{"compound": "Co1 Cs2 F6 Pd1", "space_group": "P4/mmm", "system": "element: Pd", "method": "r2SCAN+U+V (U and V by linear response)", "highest r2SCAN+U+V on-site magnetic moment [μB]": 2.67}